DFT results

Ga3NP2 in I-4m2, +0.75% biaxial strain in the (001) plane by GGA-PBEsol (remark: doubtful) => mean in-plane stress σ∥ (positive = tensile) 1.191 GPa
cubic sodium hexafluorophosphate in Fm-3m, No. 225, +3% biaxial strain in the (001) plane by GGA-PBEsol => mean in-plane stress σ∥ (positive = tensile) 1.366 GPa